Calculated properties

| formula | space group | case | theory | surface energy [J/m²] |
|---|---|---|---|---|
| pyrite-type MgTe2 | Pa-3 | (100) surface | r²SCAN | 0.28 |
| orthorhombic Ba6Al2Te3O18 (100) | Immm | - | r²SCAN | 0.89 |